{"formula": "Ga2AlAsTe3", "sg": "Cm", "case": "at 300 K", "xc": "r2SCAN+rVV10", "size of cubic forces relative to harmonic forces in per cent for classical thermal motion": 18, "four-phonon percentage of the total scattering rate of heat-carrying phonons": 12, "coherences' conductivity κ_C as a percentage of total lattice thermal conductivity": 0.00}
{"formula": "Ca3LuSb3", "sg": "Cc", "xc": "r2SCAN+rVV10", "mean Ca Bader volume [Å^3]": 15.0, "mean Lu Bader volume [Å^3]": 17.6, "mean Sb Bader volume [Å^3]": 46.3}